DFT results

## CoAsO$_{4}$ (C2/m, #12)
r2SCAN+U and r2SCAN+U+rVV10 results
ε(0): 9.3

## InScCs$_{2}$Br$_{6}$ (R$\bar{3}$, #148)
PBEsol results
ε(0): 13.9